First-principles data

Within DFT (r2SCAN), Ag5Bi (Cmmm) is found to have an average Bader charge of Ag of -0.02 e and an average Bader charge of Bi of 0.11 e.
TaCu2O4 (P4_122) was studied in DFT (r2SCAN), where its enthalpy of formation equals -1.7 eV/atom.
Pd4CuIn (P3m1) was studied in DFT-PBEsol, where its elastic Debye temperature θ_D equals 250.2 K.
TaNF2 (Cmcm) was studied in r²SCAN+rVV10, where its calculated min. direct gap equals 1.61 eV.
Within DFT (r2SCAN), Ru2MnTa (P4/mmm) is found to have a Mn NQCC (absolute value) of 1.47 MHz, a frequency of the uppermost Mn NQR line of 0.440 MHz, a V_zz(Ru) of -4.23 ×10²¹ V/m², an EFG asymmetry (Ru) of 0.56, a Ru NQCC (absolute value) of 47.1 MHz and a frequency of the uppermost Ru NQR line of 13.4 MHz.
Within r²SCAN+rVV10, CsLi2Ca2Br7 (I4/mmm) is found to have a Li NQCC (absolute value) of 0.025 MHz, a frequency of the uppermost Li NQR line of 0.012 MHz, a V_zz(Ca) of -0.48 ×10²¹ V/m², an EFG asymmetry (Ca) of 0.00, a Ca NQCC (absolute value) of 0.477 MHz and a frequency of the uppermost Ca NQR line of 0.102 MHz.
Within r²SCAN with HSE06 band edges, F on O's site in BaSbO(BO3) (Pnma) (site 4c at 0.41 0.25 0.58, in the growth that favours it most) is found to have a formation energy (charge +1, Fermi level at VBM) of -1.69 eV, a formation energy (charge 0, Fermi level at VBM) of 1.63 eV and a formation energy (charge -1, Fermi level at VBM) of 4.58 eV.
Within DFT-PBEsol, Ti6KN8 (P2_1/m) is found to have a bulk modulus B_0 of 123 GPa.